First-principles data

r2SCAN run on tetragonal Pb4Zr3TiO12 in I4mm, tetragonal (remark: has imaginary modes) finished: high-frequency dielectric constant = 5.67, optical refractive index = 2.38, birefringence δ = 0.061, below-bandgap Fresnel reflectance = 0.167, electronic contribution to the polarizability = 41.3 Å³ per formula unit, maximum polar-mode LO frequency ωLO = 835 cm⁻¹
r2SCAN run on BaSr2O3 in P-3m1, (10-12) surface finished: surface energy σ = 0.52 J m-2
r2SCAN run on monoclinic Na3Cr2P3S12 in P21/c, monoclinic finished: hull distance = 0.0 meV/atom, cohesive energy Ec = 3.61 eV atom⁻¹, D_calc = 2.25 g/cc
PBEsol run on tetragonal CaIr2SiGe in P4/nmm, tetragonal, neutral Ir-on-Ge antisite, supercell of 30 atoms finished: N(E) within ~0.4 eV of EF = 0.417 states/eV per atom
r2SCAN+rVV10 run on hexagonal Cs6CaS4 in P63mc, hexagonal, at 300 kelvin finished: lattice thermal conductivity (κl) along [100] = 0.48 W m⁻¹ K⁻¹, lattice thermal conductivity κl in the b direction = 0.48 W m⁻¹ K⁻¹, lattice thermal conductivity along the c axis = 0.45 W m⁻¹ K⁻¹
r2SCAN+U run on orthorhombic BaYCrO4 in Pnma, orthorhombic finished: ratio of bulk modulus to shear modulus = 1.81, longitudinal acoustic velocity = 6.43 km s⁻¹, shear-wave speed cs = 3.63 km s⁻¹, mean acoustic wave velocity = 4.04 km s⁻¹, characteristic Debye temperature Θ = 504 K, κL,min = 1.3 W m⁻¹ K⁻¹
r2SCAN+U and HSE06 run on Zn2MnSbO6 in P1 finished: highest electromechanical coupling k² in the thickness-shear mode = 2.9 %, maximum e31,f = 0.88 C m⁻², maximum harvesting FOM (e31,f)²/(ε_0ε_r) = 4.7 GPa
PET-OMat-S (machine-learned potential) run on rhombohedral InAl4AsSb4 in R3m, rhombohedral, at the lattice parameters of InGa4AsSb4 finished: lowest q = 0 optical phonon frequency ν_opt (minus sign if imaginary) = 30.76 cm⁻¹
HSE06 + spin-orbit coupling run on TiS3 in P21/m, electrons finished: thermoelectric power (TEP) at 900 K with doping of 1e+18 per cubic centimetre = -599 μV K⁻¹, thermoelectric power (TEP) at 900 K with doping of 1e+19 per cubic centimetre = -457 μV K⁻¹, thermoelectric power (TEP) at 900 K with doping of 1e+20 per cubic centimetre = -264 μV K⁻¹, thermoelectric power (TEP) at 900 K with doping of 1e+21 per cubic centimetre = -106 μV K⁻¹
r2SCAN+rVV10 and r2SCAN run on trigonal PtSeS in P3m1, trigonal finished: highest electromechanical coupling k² in the thickness-shear mode = 5.6 %, maximum e31,f = 0.43 C m⁻², maximum harvesting FOM (e31,f)²/(ε_0ε_r) = 1.4 GPa
r2SCAN run on triclinic Cu2ZnSnS3Se in P1, triclinic, [010] axis strained by +2%, remaining dimensions unchanged finished: lowest q = 0 optical phonon frequency ν_opt (minus sign if imaginary) = 70.42 cm⁻¹
r2SCAN+rVV10 run on Rb3Ce2YSe6 in C2/m finished: electron effective mass m* = 10.00 m_0
r2SCAN+U run on orthorhombic Ag2FeF5 in Immm, orthorhombic finished: Ag 4d orbital occupancy per atom = 9.9, occupied Ag 4d band centre relative to the VBM = -1.09 eV, Fe 3d orbital occupancy per atom = 5.5, occupied Fe 3d band centre relative to the VBM = -6.76 eV, F 2p orbital occupancy per atom = 5.7, occupied F 2p band centre relative to the VBM = -4.22 eV
PET-OMAD-S (machine-learned potential) run on tetragonal TiPdRhGa in I-4m2, tetragonal finished: lowest q = 0 optical phonon frequency ν_opt (minus sign if imaginary) = 120.4 cm⁻¹
a switching path (energies and Berry phases in r2SCAN+U) run on Ca2FeNbO6 in R3 finished: ideal polarisation reversal field = 1.9 MV/cm
r2SCAN run on CuAu-type InGaAs2, Sn–H defect pair (Sn_{In}–H_{i}), ordered alloy phase finished: (2+/0) defect level above the top of the valence band = 0.28 eV
r2SCAN run on tetragonal LiRuTeO6 in P42nm, tetragonal finished: shortest Te–O distance = 1.91 Å, shortest Ru–O distance = 1.92 Å, shortest Li–O distance = 2.03 Å
r2SCAN run on monoclinic PtCuZn4 in C2/m, monoclinic finished: volume per atom = 13.6 Å3/atom
r2SCAN+rVV10 shifted to the HSE06 gap run on tetragonal Cu2CdI4 in P-42m, tetragonal finished: ordinary index no at 589 nm (E ⊥ c) = 2.35, index of refraction along c at a wavelength of 589 nm = 2.34
derived from displacements and Berry phases for the dielectric response (r2SCAN+U+rVV10) run on triclinic Bi17W3O34 in P1, triclinic finished: lowest polar phonon frequency = 33 cm⁻¹
HSE06 run on tetragonal ZnIn2SnP4 in I-42m, tetragonal, Sn-on-In antisite finished: (1+/0) defect level above the top of the valence band = 1.46 eV, (1+/0) defect level below the bottom of the conduction band = 0.00 eV
r2SCAN run on monoclinic BaSeO4 in P21/c, monoclinic finished: RMS atomic displacement (O, a axis, 298 K) = 0.125 Å, rms vibrational amplitude of O in the b direction at 298 K = 0.139 Å, rms thermal displacement of O atoms parallel to c at 298 K = 0.126 Å
GFN1-xTB (tight binding) run on trigonal Sn5SiGe6 in P3m1, trigonal, (0001) biaxial strain, ε = -3% finished: volume per atom = 26.5 Å3/atom
r2SCAN run on La8Ir24ZnGa15 in Cmm2, (021) surface finished: surface energy σ = 1.75 J m-2
r2SCAN+rVV10 run on orthorhombic Sb2Se3, 121Sb Mössbauer spectrum finished: site-averaged isomer shift δIS (rel. to InSb) = -5.96 mm/s
r2SCAN+rVV10 shifted to the HSE06 gap run on triclinic C12H6N4O2S in P-1, triclinic finished: computed absorption threshold measured from the band-gap energy = 0.08 eV, lowest photon energy with direct absorption coefficient α_dir ≥ 10 μm⁻¹ = 3.41 eV, linear absorption coefficient (direct transitions, 589 nm) = 0.00 per μm, maximum theoretical PV efficiency for a 0.5-micrometer-thick absorber (direct absorption only) = 13.0 %
r2SCAN run on orthorhombic Sc11Pt4Au9 in Cmmm, orthorhombic finished: mean Bader atomic volume of scandium = 10.7 Å³, mean Bader atomic volume of platinum = 24.1 Å³, mean Bader atomic volume of gold = 26.5 Å³
HSE06 run on rhombohedral La2S3 in R-3c, rhombohedral finished: computed smallest direct gap = 3.70 eV, computed band gap with SOC = 3.65 eV [measured: La2S3 (phase not stated): band gap = 2.91 eV; La2S3 (γ, Th3P4-defect structure, I-43d): optical gap = 2.8 eV]
r2SCAN+rVV10 with HSE06 band edges run on hexagonal MgB2 (10-10)/rhombohedral RbIO3 (11-20) interface, lattice match 2 (remark: this method failed a lab check: a barrier's change between two metals on one substrate) finished: electron injection barrier = 1.90 eV, hole injection barrier = 1.69 eV
r2SCAN+rVV10 run on BaSr5Te6 in C2/m finished: C11 = 63.8 GPa, C12 = 18.0 GPa, C13 = 25.6 GPa, C22 = 63.9 GPa, C23 = 25.6 GPa, C33 = 56.1 GPa
MACE-MPA-0 (machine-learned potential) run on rhombohedral MgLa2PbO6 in R-3, rhombohedral finished: C11 = 162.4 GPa, C12 = 185.3 GPa, C13 = 65.95 GPa, C33 = 174.5 GPa, C44 = 2.03 GPa
r2SCAN run on CoNiSn4 in P4/mmm finished: bulk modulus K = 101 GPa